First-principles data

amorphous silicon-selenium (9 at.% Si and 91 at.% Se) | r²SCAN+rVV10 (remark: a learned potential made the glass; this method failed its lab check; its conductivities tend to be low) | Allen-Feldman thermal conductivity (600 K) 0.135 W/(m K)
double perovskite La2NiPtO6, calculated at 600 K | r²SCAN+U | cubic forces at classical thermal displacements percent of harmonic 24 | four phonon percent of heat carrying phonons scattering 11 | tunnelling percent of conductivity 20
(110) V2Ru2Ga surface [#63], d_slab = 11.9 Å | r2SCAN | mean distance to the nearest neighbour 2.461 Å | distance between the film's outermost nuclei 11.27 Å | shortest distance between two atoms 2.266 Å
Li2Rh3B2 [#55] | r2SCAN | shear modulus 86.9 GPa | Young's modulus 223 GPa | Poisson ratio 0.28 | density 7.43 g/cm³ | hydrostatic bulk modulus 168 GPa | universal anisotropy index 0.92
Y2Sc2Ge2C [#139] | r2SCAN | interband ε2 (3 eV) 9.5 | interband ε2 (5 eV) 8.1
LiMgZr [#129] | r2SCAN | formation energy 0.0 eV per atom
amorphous Zr72Ta28 oxide | r²SCAN+rVV10 (remark: a learned potential made the glass) | electronic dielectric constant 4.66 | static dielectric constant 22.2
sulfur [#20] | r²SCAN+rVV10 | elastic constant (C44) 14.6 GPa | elastic constant (C55) 4.5 GPa | elastic constant (C66) 5.2 GPa